First-principles data

- triclinic Sm(IO<sub>3</sub>)<sub>3</sub>·2H<sub>2</sub>O (P-1): r²SCAN+rVV10 shifted to the HSE06 gap RI at 589 nm (vibration direction 12° from b) 1.93, index of refraction at 44° to the a-axis for a wavelength of 589 nm 1.97, RI at 589 nm (15° from the c axis) 2.00
- zinc-blende GaSb (F-43m), interstitial Sb: r²SCAN+rVV10 with HSE06 band edges (0/1+) CTL above the VBM 0.14 eV, (0/1+) CTL below the CBM 0.73 eV, (1-/0) CTL above the VBM 0.71 eV, (1-/0) CTL below the CBM 0.16 eV